Compound & Space group & Functional & Remark & Result \\
\hline
triclinic Sr$_2$S$_3$ & P$\bar{1}$ & optB88-vdW & - & unit-cell volume (Z = 1) 132.5 Å³ \\
rhombohedral Cs$_2$ZrTe$_3$O$_{12}$ & R$\bar{3}$m & r2SCAN+rVV10 & - & unit-cell volume (hexagonal axes, 54 atoms) 826.7 Å³; volume per atom 15.31 Å³ \\
tetragonal Au$_5$Cl$_4$Br & I4/mmm & DFT (PBEsol) & - & unit-cell volume 443.6 Å³; number of formula units Z 2 \\
rhombohedral HfTa$_2$WC$_4$ & R3m & DFT (PBEsol) & - & unit-cell volume (hexagonal axes) 264.8 Å³; number of atoms in the cell 24 \\
tetragonal CaAgSe$_2$ & P4/mmm & r2SCAN meta-GGA & - & unit-cell volume 94.04 Å³; number of atoms in the cell 4 \\
C5H8Te3 & C2/c & r2SCAN+D3(BJ) & - & unit-cell volume 965.8 Å³; number of formula units Z 4 \\
orthorhombic calcium ferrite & Cmc2$_1$ & r2SCAN+U & - & unit-cell volume (56 atoms) 745.4 Å³ \\
orthorhombic Ti$_2$Co$_4$AgAl & Cmmm & DFT (PBEsol) & - & unit-cell volume (Z = 2) 197.5 Å³ \\
La3Ru2Si3 & C2/m & PET-OMat-S (machine-learned potential) & - & unit-cell volume (Z = 2) 371.0 Å³ \\
rhombohedral Bi$_2$Po$_3$ & R$\bar{3}$m & vdW-DF-cx & - & unit-cell volume (hexagonal axes) 539.9 Å³; number of atoms in the cell 15 \\
trigonal GeSbTe & P3m1 & r2SCAN+rVV10 & - & unit-cell volume 172.0 Å³; number of formula units Z 2 \\
wolframite-type indium vanadate & P2/c & r2SCAN meta-GGA & - & unit-cell volume 131.8 Å³; number of atoms in the cell 12 \\
δ-tantalum nitride & Fm$\bar{3}$m & SCAN & - & unit-cell volume (8 atoms) 84.20 Å³; volume per atom 10.52 Å³ \\
HfZr2GeO8 & P-4m2 & DFT (PBEsol) & - & unit-cell volume 129.6 Å³; number of formula units Z 1; volume per atom 10.80 Å³ \\
orthorhombic magnesium metasilicate & Cmme & r2SCAN meta-GGA & - & unit-cell volume 279.0 Å³; number of formula units Z 4; volume per atom 13.95 Å³ \\
hexagonal Sn$_3$P$_2$S$_3$ & P$\bar{6}$2m & PET-OMat-S (machine-learned potential) & - & unit-cell volume 177.0 Å³; number of formula units Z 1 \\
orthorhombic BaSr$_2$Zn$_4$ & Immm & r2SCAN meta-GGA & - & unit-cell volume 420.8 Å³; number of formula units Z 2 \\
cubic copper germanide & Pm$\bar{3}$m & optB88-vdW & - & unit-cell volume 51.90 Å³; number of formula units Z 1; volume per atom 12.98 Å³ \\
triclinic ZrW$_3$O$_8$ & P1 & SevenNet-0 (machine-learned potential) & doubtful: it relaxed to a cell whose proportions differ from the given one's by over 8% & unit-cell volume 142.8 Å³; number of formula units Z 1 \\
rhombohedral CsRb$_2$Na$_3$Bi$_2$ & R$\bar{3}$m & vdW-DF3-opt2 & - & unit-cell volume (hexagonal axes) 1053 Å³; number of formula units Z 3 \\
Hg2Al3InSe8 & C2 & PET-MAD-S 1.6 (machine-learned potential) & - & unit-cell volume (28 atoms) 750.8 Å³; volume per atom 26.82 Å³ \\
rhombohedral cadmium hafnate & R32 & DFT (PBE) & - & unit-cell volume (hexagonal axes, Z = 6) 407.1 Å³ \\
Y3ScSe4 & Cmmm & r2SCAN meta-GGA & - & unit-cell volume 368.6 Å³; number of formula units Z 2 \\
tetragonal MgZrN$_2$ & I4$_1$/amd & r2SCAN meta-GGA & - & unit-cell volume 182.9 Å³; number of atoms in the cell 16 \\
tetragonal Au$_4$Sn & I$\bar{4}$2m & r2SCAN meta-GGA & - & unit-cell volume (Z = 2) 217.3 Å³ \\
CaNiAsH2 & P63/mmc & r2SCAN meta-GGA & - & unit-cell volume 119.3 Å³; number of formula units Z 2; volume per atom 11.93 Å³ \\
monoclinic V$_6$W$_3$Ru & P2$_1$/m & r2SCAN meta-GGA & - & unit-cell volume (Z = 2) 279.2 Å³ \\
rhombohedral Y$_3$MgCo$_8$ & R3m & r2SCAN meta-GGA & - & unit-cell volume (hexagonal axes) 540.0 Å³; number of atoms in the cell 36; volume per atom 15.00 Å³ \\
monoclinic Ca$_3$Al$_3$P & P2$_1$/m & r2SCAN meta-GGA & - & unit-cell volume 343.1 Å³; number of formula units Z 2 \\
orthorhombic SrNiIr & Imma & r2SCAN meta-GGA & - & unit-cell volume (12 atoms) 214.1 Å³; volume per atom 17.84 Å³ \\
tetragonal ordered Ba$_{0.5}$Ca$_{0.5}$HfO$_3$ & P4/mmm & DFT (PBE) & - & unit-cell volume 143.0 Å³; number of atoms in the cell 10 \\
tetragonal ordered Mg$_{0.5}$Zn$_{0.5}$S & P$\bar{4}$m2 & HSE06 hybrid DFT & - & unit-cell volume (4 atoms) 85.44 Å³ \\